{"compound": "Nb2NiS4", "space_group": "C2/m", "method": "r²SCAN", "volume of the unit cell [Å³]": 235.6, "number of formula units Z": 2}
{"compound": "Ca2PtH4", "space_group": "I4/mmm", "method": "r²SCAN", "volume of the unit cell [Å³]": 169.9, "number of atoms in the cell": 14, "volume per atom [Å³]": 12.14}
{"compound": "MgZnSe2", "space_group": "R-3m", "method": "MACE-MPA-0 (machine-learned potential)", "volume of the unit cell (hexagonal axes) [Å³]": 240.6, "number of atoms in the cell": 12}
{"compound": "chalcopyrite CuGaSe2", "space_group": "I-42d", "method": "r²SCAN", "volume of the unit cell (16 atoms) [Å³]": 348.8, "volume per atom [Å³]": 21.80}
{"compound": "TaWTi2C4", "space_group": "P3m1", "method": "r²SCAN", "volume of the unit cell [Å³]": 86.66, "number of atoms in the cell": 8, "volume per atom [Å³]": 10.83}
{"compound": "Zr2PtSi2", "space_group": "Immm", "method": "r²SCAN", "volume of the unit cell (10 atoms) [Å³]": 169.2, "volume per atom [Å³]": 16.92}
{"compound": "cubic SrFeO3", "method": "PBEsol", "volume of the unit cell (5 atoms) [Å³]": 54.20, "volume per atom [Å³]": 10.84}
{"compound": "Sc3AlN4", "space_group": "C2/m", "method": "r²SCAN", "volume of the unit cell (16 atoms) [Å³]": 171.3, "volume per atom [Å³]": 10.71}
{"compound": "SrB2O3F2", "space_group": "P31m", "method": "WC", "volume of the unit cell (8 atoms) [Å³]": 77.92}
{"compound": "Pt8Zn3", "space_group": "C2/m", "method": "PET-OMAD-S (machine-learned potential)", "volume of the unit cell [Å³]": 320.5, "number of atoms in the cell": 22}
{"compound": "BaSrLuFeO6", "space_group": "F-43m", "method": "TM", "volume of the unit cell (Z = 4) [Å³]": 522.6}
{"compound": "WPt3", "space_group": "Pmmn", "method": "r²SCAN", "volume of the unit cell (Z = 2) [Å³]": 121.8}